Computed values

| Crystal | Symmetry | System | Method | Osmium isomer shift δIS (rel. to Ir-189 source) [mm/s] |
|---|---|---|---|---|
| UOs4P12 | Im-3 | 189Os Mössbauer spectrum | DFT-r2SCAN | -0.04 |